First-principles data

[r2SCAN] Mg2Y4MnCrB2 (I4/mmm) (remark: another spin order may be lower): net magnetic moment = 4.68 μB/formula unit
[PBEsol] LiFeF3 (Cmc21): net magnetic moment = 0.00 μB/formula unit
[r2SCAN+rVV10] C8H16CuF6N4O4 (C2/c): net magnetic moment = 0.00 μB/formula unit
[r2SCAN] CsNp2O7 (P4/nmm) (remark: the magnetic order is undecided): net magnetic moment = 1.0 μB/formula unit
[r2SCAN] Ta4SnB4 (Immm): net magnetic moment = 0.00 μB/formula unit
[r2SCAN+rVV10] Pr3Mg2Zn9 (Immm) (remark: 4f moments left out): net magnetic moment = 0.00 μB/formula unit
[r2SCAN] LaNi3Al2 (P6/mmm): net magnetic moment = 0.00 μB/formula unit
[r2SCAN+rVV10] Sr3BeO4 (P-43m): net magnetic moment = 0.00 μB/formula unit
[r2SCAN+rVV10] La2C2Te (C2/c): net magnetic moment = 0.00 μB/formula unit
[r2SCAN] CeRhAs (Pnma) (remark: in its own antiferromagnetic order): net magnetic moment = 0.00 μB/formula unit
[rev-vdW-DF2] Nb2Re2Se5Te3 (P3m1): net magnetic moment = 0.32 μB/formula unit
[r2SCAN] Zr15SiO32 (P1): net magnetic moment = 0.00 μB/formula unit
[PBE] PtFe2 (C2/m): net magnetic moment = 5.85 μB/formula unit
[r2SCAN] BaCa2(AsO4)2 (R-3): net magnetic moment = 0.00 μB/formula unit
[LDA] MnAg2AuS4 (I-42m) (remark: another spin order may be lower): net magnetic moment = 2.03 μB/formula unit
[r2SCAN+U+rVV10] K2VBr4Cl2 (C2/m): net magnetic moment = 0.00 μB/formula unit
[r2SCAN] Pd3Se2 (R32): net magnetic moment = 0.00 μB/formula unit
[BLYP] CoRu (P63/mmc) (remark: other calculations of this phase find no net moment): net magnetic moment = 1.50 μB/formula unit
[r2SCAN+U] CsPu2Cl7 (Cmmm): net magnetic moment = 0.00 μB/formula unit
[r2SCAN+U] La2CoRhO6 (P21/c): net magnetic moment = 4.0 μB/formula unit
[r2SCAN+U] Cu2ThO4 (I41/a): net magnetic moment = 0.00 μB/formula unit
[PBE0] Ba2NiN2 (Fmmm): net magnetic moment = 0.00 μB/formula unit
[vdW-DF3-opt2] L21 Pd2HfIn: net magnetic moment = 0.00 μB/formula unit
[PBE] Sc2VCo2Si3 (Cmcm) (remark: another spin order may be lower): net magnetic moment = 2.06 μB/formula unit
[r2SCAN+rVV10] K4GaF5 (P1): net magnetic moment = 0.00 μB/formula unit
[r2SCAN] CrVBO5 (C2/c): net magnetic moment = 2.0 μB/formula unit
[r2SCAN+D4] rhombohedral germanium selenide (R3m): net magnetic moment = 0.00 μB/formula unit
[r2SCAN] Gd3N2S (P-3m1) (remark: the magnetic order is undecided): net magnetic moment = 7.11 μB/formula unit
[r2SCAN+rVV10] KLiP2O6 (P21/c): net magnetic moment = 0.00 μB/formula unit
[r2SCAN] VRu3 (P21/m): net magnetic moment = 0.00 μB/formula unit
[r2SCAN+rVV10] TlCuCd2S4 (Pmn21): net magnetic moment = 0.00 μB/formula unit
[BLYP] Sc3CrO6 (R-3) (remark: in its own antiferromagnetic order): net magnetic moment = 0.00 μB/formula unit